Calculated properties

Compound  Space group  Method  Result
monoclinic NaRhO(AsO4)  C2/c, no. 15  r2SCAN  energy above hull 28 meV/atom; cohesive energy 4.30 eV/atom; density 4.97 g/cm³
Ba2BeNpS5  Cmc21  r²SCAN+rVV10  energy above hull 43 meV/atom; cohesive energy 5.16 eV/atom; density 4.96 g/cm³; formation energy with spin-orbit coupling -1.975 eV/atom
monoclinic RbNaMgCl4  P21/m, no. 11  r²SCAN+rVV10  energy above hull 82 meV/atom; cohesive energy 3.47 eV/atom; density 2.34 g/cm³
orthorhombic Na2LaTcN4  Pmn21, no. 31  r2SCAN  energy above hull 8 meV/atom; cohesive energy 4.61 eV/atom; density 4.19 g/cm³